{"compound": "C54 TiGe₂", "system": "Ti 2p core level, reference: titanium, in space group 194", "method": "r2SCAN", "binding energy relative to the Fermi level [eV]": 453.84, "BE shift [eV]": 0.04, "core-level binding energy shift due to initial-state effects [eV]": 0.00, "core-level shift due to final-state effects [eV]": 0.04}